{"formula": "Ag", "sg": "Fm-3m", "case": "(111) surface, 11.7 Å film", "xc": "DFT-PBE", "remark": "doubtful: it includes the strain energy of another functional's geometry", "E_surf [J/m2]": 0.69, "measured": "Ag (Fm-3m): mean surface energy = 1.14 J/m² (crystal-vapour)"}